Calculated properties

- K4Ta2Se9 [Pc]: SCAN conventional cell volume 1020 Å³, number of formula units Z 2
- YOsB2 [Pnma]: r²SCAN conventional cell volume 199.2 Å³, number of formula units Z 4
- Fr2PIBr4 [I4mm]: HSE06 conventional cell volume 698.7 Å³, number of atoms in the cell 16
- Li2SO4·H2O [P2_1]: PBE0 conventional cell volume 209.2 Å³, number of formula units Z 2, volume per atom 10.46 Å³
- LaScIn2N4 [Cmmm]: WC conventional cell volume 221.0 Å³, number of atoms in the cell 16
- AlBP2 [Pmn21]: PBEsol conventional cell volume (Z = 2) 124.1 Å³
- NiGeTeO6 [P-31c]: r²SCAN+U+rVV10 conventional cell volume 188.5 Å³, number of formula units Z 2
- FeThI5Br [P1]: r²SCAN+U+rVV10 conventional cell volume (8 atoms) 302.5 Å³